| Compound | Symmetry | System | Theory | Result |
|---|---|---|---|---|
| WPd8 | I4/mmm | +2.4% shear strain between [100] and [001] | EAM (force field) | strain energy 1.655 meV/atom; shear stress σ_s 1.462 GPa |
| HfCo2Ga | Fm-3m | uniaxial [111] strain of -3%, laterally clamped | MACE-MPA-0 (machine-learned potential) | strain energy 14.86 meV/atom; σ (uniaxial, tension positive) -12.43 GPa |
| ordered AlP0.25As0.75 | P-4m2 | (001)-plane biaxial strain: +2% | GFN1-xTB (tight binding) | strain energy 4.220 meV/atom; average of the two in-plane principal stresses (tension taken as positive) 1.529 GPa |
| NaZn2GaO4 | I-42m | (110)-plane biaxial strain: +1% | LDA | strain energy 1.093 meV/atom; average of the two in-plane principal stresses (tension taken as positive) 1.493 GPa |